With r²SCAN+U+rVV10, we obtain for monoclinic MoOF₃ (Cm, monoclinic) a net magnetic moment of 0.00 μB/atom.

Calculations on orthorhombic Nb-V-Rh compound Nb₂VRh (Ama2, orthorhombic) with SevenNet-0 (machine-learned potential) (remark: without LO-TO splitting) yield a highest zone-center phonon frequency of 184 cm-1.

Calculations on tetragonal Pu-Pt-In compound Pu₂Pt₂In (P4/mbm, tetragonal) with DFT-r2SCAN yield a field gradient Vzz (In) of 7.25 ×10²¹ V/m², a field gradient's asymmetry (In) of 0.21, a quadrupole coupling size (In) of 135 MHz and a highest NQR line (In) of 22.5 MHz.

Calculations on triclinic Ag₂Zn₂AlGaS₆ (P1, triclinic) with DFT-HSE06 yield an elastic Debye temperature of 304.7 K.

With optB88-vdW, we obtain for orthorhombic magnesium yttrium oxide MgY₂O₄ (Cmce, orthorhombic) (remark: doubtful) a hole mass (harmonic mean over directions) of 1.800 m_e.

With DFT-r2SCAN, we obtain for GaAl4P5 (I-4) (-0.5% biaxial strain in the (110) plane) a lattice constant c of 5.447 Å, a density of 2.710 g/cm³, a mean distance to the nearest neighbour of 2.363 Å, a shortest distance from P to its first shell of neighbours of 2.362 Å, a longest distance from P to its first shell of neighbours of 2.368 Å and a strain normal to the (110) plane of 0.381 %.

Calculations on tetragonal lanthanum silver tin silicide LaAg₂SnSi (I4mm, tetragonal) with DFT-r2SCAN yield a field gradient Vzz (La) of 3.85 ×10²¹ V/m², a field gradient's asymmetry (La) of 0.00, a quadrupole coupling size (La) of 19.2 MHz, a highest NQR line (La) of 4.11 MHz, a field gradient Vzz (Ag) of 3.53 ×10²¹ V/m² and a field gradient's asymmetry (Ag) of 0.88.

Calculations on tetragonal Y-V-Ru compound YV₂Ru₂ (I4/mmm, tetragonal) with DFT-r2SCAN yield a net magnetic moment of 0.00 μB/atom.

Calculations on HfZr3W8 (R3m) with DFT-r2SCAN yield a volume of 18.4 Å³/atom.

With DFT-r2SCAN, we obtain for rhombohedral bismuth zinc indium oxide BiZnIn₂O₆ (R3, rhombohedral) a shear modulus of 54.0 GPa, a Young's modulus of 145 GPa, a Poisson ratio of 0.34, a density of 7.76 g/cm³, a hydrostatic bulk modulus of 151 GPa and a universal anisotropy index of 0.33.

Calculations on HgBeS2 (I-42d) (bands: hse06, direction: fastest, kelvin: 300, field: 100, length: 50, alpha: 0.34) with ensemble Monte Carlo (on r²SCAN's valleys corrected by HSE06, with an input set by hand) (remark: with an input chosen by hand) yield a mean velocity of electrons over their first 50 nm at 100 kV/cm of 1.73 10⁷ cm/s and an electron mobility along the field by Monte Carlo of 240 cm²/(V s).

With DFT-r2SCAN, we obtain for monoclinic strontium calcium iridium oxide Sr₂CaIrO₆ (P2₁/c, monoclinic) (at 300 K) a frequency below which heat is carried in 100 nm grains (50%) of 61 cm-1 and a frequency below which heat is carried in 100 nm grains (90%) of 143 cm-1.

With DFT-r2SCAN, we obtain for triclinic Cs₂H₂SiP₄O₁₄ (P1̄, triclinic) a mean electron effective mass of 0.52 m_e.

With DFT-r2SCAN, we obtain for orthorhombic Ca-Al compound Ca₃Al (Pnma, orthorhombic) (remark: metallic, and in good metals electrons carry most of the heat) a bulk over shear modulus of 1.71, a longitudinal sound speed of 5.02 km/s, a transverse sound speed of 2.87 km/s, a mean sound speed of 3.19 km/s, a Debye temperature of 291 K and a minimum lattice thermal conductivity of 0.56 W/(m K).

Calculations on orthorhombic Ta-Fe-Ni-Ru compound TaFeNiRu (Pmmm, orthorhombic) with r²SCAN+SOC yield an orbital moments (spins along c, Ru) of 0.014 μB.

Calculations on monoclinic AgSn₂GeSe₄ (P2/m, monoclinic) with DFT-r2SCAN yield a plasma frequency of 3.51 eV, a rms Fermi velocity of 6.38 ×10⁵ m/s, a resistivity times mean free path of 26.4 ×10⁻¹⁶ Ω m², a lowest plasma frequency of 3.30 eV, a highest plasma frequency of 3.85 eV and a resistivity times mean free path along best axis of 21.7 ×10⁻¹⁶ Ω m².

With DFT-r2SCAN, we obtain for tetragonal La-Mg-Zn compound La₆MgZn (I4/mmm, tetragonal) a field gradient Vzz (Mg) of -0.46 ×10²¹ V/m², a field gradient's asymmetry (Mg) of 0.00, a quadrupole coupling size (Mg) of 2.20 MHz, a highest NQR line (Mg) of 0.661 MHz, a field gradient Vzz (Zn) of -0.55 ×10²¹ V/m² and a field gradient's asymmetry (Zn) of 0.00.

Calculations on the C_O–C_O pair in α-Al₂O₃ (R3̄c, rhombohedral) with DFT-HSE06 (remark: C_O–C_O(+6) may not be converged; C_O–C_O(+4) may not be converged; the host may rearrange around C_O–C_O(+4); a level of C_O–C_O may be missing) yield a transition level above valence band (+6/+4) of 0.80 eV and a transition level below conduction band (+6/+4) of 7.30 eV.

With DFT-r2SCAN, we obtain for ZnAlON (Pca21) (at 300 K) a lattice thermal conductivity of 28 W/(m K), an isotopically pure lattice thermal conductivity of 30 W/(m K), a lattice thermal conductivity in 100 nm grains of 9.6 W/(m K), a lattice thermal diffusivity of 11 mm²/s, an isochoric heat capacity of 2.63 MJ/(m³ K) and a heat capacity weighted anharmonic linewidth percent of frequency of 0.81.

With DFT-r2SCAN, we obtain for Sc4Ge3 (I-43d) a reflectance (450 nm) of 44 %, a reflectance (550 nm) of 49 %, a reflectance (633 nm) of 48 % and a reflectance (650 nm) of 49 %.

Calculations on the (301) surface plane of tetragonal niobium iron boride Nb₂FeB₂ (P4/mbm, tetragonal) with DFT-r2SCAN yield a surface energy of 3.30 J/m2.

With DFT-r2SCAN, we obtain for hexagonal La-Pt-Sn compound La₂Pt₃Sn (P6₃/mmc, hexagonal) a resistivity times mean free path along worst axis of 46.0 ×10⁻¹⁶ Ω m².

With DFT-HSE06, we obtain for MnF2 (P42/nmc) a computed least direct gap of 5.24 eV. Experiment gives MnF2 (rutile, P42/mnm) a band gap of 9.0 eV.

Calculations on LiGaTe2 (P-4m2) with DFT-HSE06 yield a computed band gap of 1.51 eV. In the lab, LiGaTe2 (chalcopyrite, I-42d) shows a band gap of 2.41 eV (single crystal, 298 K).